Computed values

revTPSS run on PtTa3 (P4/nmm) finished: total magnetic moment = 0.00 μB/formula unit
r2SCAN run on AuLiO2 (Pmmm) finished: total spin moment = 0.00 μB/formula unit
r2SCAN+D4 run on CdSO4 (Cmcm) finished: magnetic moment per formula unit = 0.00 μB
r2SCAN+D3 run on SnVRh2 (I4/mmm) (remark: in its own antiferromagnetic order) finished: net magnetic moment = 0.00 μB/formula unit
r2SCAN+rVV10 run on UPb3Na2Se6 (C2/m) finished: magnetic moment = 0.00 μB per formula unit
r2SCAN+rVV10 run on CdCa2Sb2 (Cmc21) finished: magnetic moment = 0.00 μB per formula unit
MS-PBEl run on CsMnOsO6 (P-31m) (remark: another spin order may be lower) finished: magnetic moment = 1.72 μB/formula unit
r2SCAN run on Fe2Bi5O12 (C2/m) finished: net magnetic moment = 0.00 μB per formula unit